Q: What does r2SCAN+rVV10 give for PtSiBi in R-3m?
A: The interband ε2 (3 eV) is 13 and the interband ε2 (5 eV) is 6.2.

Q: What does DFT (r2SCAN) give for PdPtZn in I4mm?
A: The interband ε2 (3 eV) is 9.2 and the interband ε2 (5 eV) is 5.7.

Q: What does DFT (r2SCAN) give for Y3N2S in P6_3/mmc?
A: The interband ε2 (0.5 eV) is 0.00, the interband ε2 (0.75 eV) is 0.33, the interband ε2 (1 eV) is 6.8, the interband ε2 (1.25 eV) is 17, the interband ε2 (1.5 eV) is 12 and the interband ε2 (2 eV) is 3.3.

Q: What does r2SCAN+rVV10 give for Y4SnTe2S in Imma?
A: The interband ε2 (0.5 eV) is 14, the interband ε2 (0.75 eV) is 11, the interband ε2 (1 eV) is 11, the interband ε2 (1.25 eV) is 9.9, the interband ε2 (1.5 eV) is 8.6 and the interband ε2 (2 eV) is 8.3.

Task: estimate the DFT (r2SCAN) result for Zr8C3As2N3 in P-3m1.
Answer: interband ε2 (0.5 eV) 96, interband ε2 (0.75 eV) 41, interband ε2 (1 eV) 33, interband ε2 (1.25 eV) 27, interband ε2 (1.5 eV) 30 and interband ε2 (2 eV) 15

Q: What does DFT (r2SCAN) give for HoTl in Pm-3m?
A: The interband ε2 (0.5 eV) is 17, the interband ε2 (0.75 eV) is 34, the interband ε2 (1 eV) is 48, the interband ε2 (1.25 eV) is 39, the interband ε2 (1.5 eV) is 29 and the interband ε2 (2 eV) is 25.

Q: What does DFT (r2SCAN) give for Sm2BiO2 in I4/mmm?
A: The interband ε2 (0.5 eV) is 7.4, the interband ε2 (0.75 eV) is 1.7, the interband ε2 (1 eV) is 0.65, the interband ε2 (1.25 eV) is 0.30, the interband ε2 (1.5 eV) is 0.20 and the interband ε2 (2 eV) is 0.13.

Q: What does DFT (r2SCAN) give for ScTi2Pt9 in P4/mmm?
A: The interband ε2 (0.5 eV) is 20, the interband ε2 (0.75 eV) is 28, the interband ε2 (1 eV) is 38, the interband ε2 (1.25 eV) is 34, the interband ε2 (1.5 eV) is 29 and the interband ε2 (2 eV) is 39.

Task: estimate the DFT (r2SCAN) result for La2NiIrGa in P4/nmm.
Answer: interband ε2 (0.5 eV) 46, interband ε2 (0.75 eV) 32, interband ε2 (1 eV) 22, interband ε2 (1.25 eV) 22, interband ε2 (1.5 eV) 25 and interband ε2 (2 eV) 19

Task: estimate the DFT (r2SCAN) result for Tm2AlSi2 in Immm.
Answer: interband ε2 (0.5 eV) 23, interband ε2 (0.75 eV) 17, interband ε2 (1 eV) 16, interband ε2 (1.25 eV) 16, interband ε2 (1.5 eV) 21 and interband ε2 (2 eV) 20

Q: What does DFT (r2SCAN) give for VMnCo4Si2 in R-3m?
A: The interband ε2 (3 eV) is 34 and the interband ε2 (5 eV) is 9.7.

Q: What does DFT (r2SCAN) give for Fe3Pt in R-3m?
A: The interband ε2 (3 eV) is 13 and the interband ε2 (5 eV) is 6.0.